DFT results

| formula | symmetry | theory | ε1 at 633 nm | absorptive part ε2 of the complex permittivity for 633 nm light |
|---|---|---|---|---|
| Al2IrMn | I4/mmm, no. 139 | r²SCAN | 7.7 | 20 |